formula & symmetry & method & result & lab value \\
\hline
Li4MgAl & Immm & r2SCAN & density 1.22 g/cm³; E$_{compound}$ − E$_{competing}$ phases 18 meV per atom; cohesion energy 2.02 eV/atom; electronic DOS g(E$_{F}$) 0.35 per eV per atom & - \\
BiRhY & No. 62 & r2SCAN & density 9.89 g/cm³; cohesion energy 4.76 eV/atom; electronic DOS g(E$_{F}$) 0.48 per eV per atom & - \\
V$_{2}$O$_{5}$ & No. 46 & r²SCAN+rVV10 & density 3.21 g/cm³; cohesion energy 5.86 eV/atom & V2O5 (Pmmn): density = 3.357 g/cm³; V2O5 (orthorhombic, Pmmn): cohesive energy = 3802 kJ/mol (atomization energy at 0 K) \\
Ag2PdI6 & C2/m & r²SCAN+rVV10 & density 5.97 g/cm³; E$_{compound}$ − E$_{competing}$ phases 64 meV per atom; cohesion energy 2.29 eV/atom & - \\
Ga$_{2}$Ru$_{2}$LaB & No. 123 & r2SCAN & density 8.23 g/cm³; E$_{compound}$ − E$_{competing}$ phases -104 meV per atom; cohesion energy 5.41 eV/atom; electronic DOS g(E$_{F}$) 0.24 per eV per atom & - \\
Re$_{4}$EuB$_{4}$ & No. 86 & PBE & density 13.24 g/cm³; E$_{compound}$ − E$_{competing}$ phases 15 meV per atom; cohesion energy 6.78 eV/atom; electronic DOS g(E$_{F}$) 0.65 per eV per atom & - \\
VBN$_{2}$ & No. 160 & r2SCAN & density 5.05 g/cm³; E$_{compound}$ − E$_{competing}$ phases 432 meV per atom; cohesion energy 6.05 eV/atom & - \\
CsAg2PS4 & C2 & PBEsol & density 3.99 g/cm³ & - \\